{"compound": "LaGa₂(101̄2)/CoCr₂O₄(100) stack", "method": "r2SCAN+rVV10", "shortest distance across [Å]": 2.00, "interface dipole [eV]": -2.06}
{"compound": "Mg(0001)/Na₂Se(110) stack, lattice match 3", "method": "r2SCAN+rVV10", "shortest distance across [Å]": 2.67, "interface dipole [eV]": 1.12}
{"compound": "NbAs₂(001)/Cu₃NbS₄(110) stack", "method": "r2SCAN+rVV10", "shortest distance across [Å]": 2.34, "interface dipole [eV]": -2.16}
{"compound": "MoSi₂(101)/As₂Se₃(010) stack, lattice match 2", "method": "r2SCAN+rVV10", "shortest distance across [Å]": 2.27, "interface dipole [eV]": 0.322}
{"compound": "Fm-3m TaC(100) on P-3m1 HfSe2(0001)", "method": "r2SCAN+rVV10", "shortest distance across [Å]": 2.84, "interface dipole [eV]": -1.33}
{"compound": "V₃Sn(110)/cubic C(110) stack, lattice match 2", "method": "r2SCAN+rVV10", "shortest distance across [Å]": 1.97}
{"compound": "YSe(100)/InGaO₃(112̄0) stack", "method": "r2SCAN+rVV10", "shortest distance across [Å]": 2.21, "interface dipole [eV]": -0.844}
{"compound": "P63/mmc Re(10-10) on Cmc21 Bi2SiO5(110)", "method": "r2SCAN+rVV10", "shortest distance across [Å]": 1.80, "interface dipole [eV]": 1.44}
{"compound": "Pt₂Si(112)/SiGe(110) stack, lattice match 2", "method": "r2SCAN+rVV10", "shortest distance across [Å]": 2.39, "interface dipole [eV]": 0.434}
{"compound": "P63/mmc AlTi4N3(0001) on F-43m AlP(111)A", "method": "r2SCAN+rVV10", "shortest distance across [Å]": 2.48, "interface dipole [eV]": 1.12}
{"compound": "Ta(110)/CaF₂(111) stack", "method": "r2SCAN+rVV10", "shortest distance across [Å]": 2.08, "interface dipole [eV]": 1.82}
{"compound": "AgInSe₂(101)/trigonal SiO₂(101̄0) stack", "method": "r2SCAN+rVV10", "shortest distance across [Å]": 2.05}
{"compound": "Co₂Si(001)/WSe₂(0001) stack", "method": "r2SCAN+rVV10", "shortest distance across [Å]": 2.34, "interface dipole [eV]": 0.35}
{"compound": "TiSi₂(010) (Cmcm)/BaMoO₄(001) stack", "method": "r2SCAN+rVV10", "shortest distance across [Å]": 1.89, "interface dipole [eV]": 0.33}
{"compound": "Fm-3m ZrN(100) on I41md TaP(001)", "method": "r2SCAN+rVV10", "shortest distance across [Å]": 2.15, "contact potential [eV]": -2.37}
{"compound": "V₃Sn(110)/Ba₃MgNb₂O₉(112̄0) stack", "method": "r2SCAN+rVV10", "shortest distance across [Å]": 1.96, "interface dipole [eV]": 0.76}